{"compound": "Ba2CaWO6", "space_group": "I4/m", "method": "r2SCAN", "remark": "doubtful: two programs disagree under PBEsol", "thermal expansion coefficient along the c axis at 300 K [10⁻⁶/K]": -1.734}